First-principles data

Within r2SCAN, GaCmO₃ [Pnma] is found to have a calculated band gap of 3.54 eV.

GeNiZr [Pnma] (+3% uniaxial deformation along [100], cell otherwise fixed) was studied in mBEEF, where its calculated band gap equals 0.00 eV.